First-principles data

C<sub>2</sub>H<sub>12</sub>Ga<sub>2</sub>N<sub>2</sub> in P2<sub>1</sub>/c, #14
functional: PET-MAD-S 1.6+D3(BJ) (machine-learned potential)
volume of the unit cell: 341.6 Å³
number of atoms in the cell: 36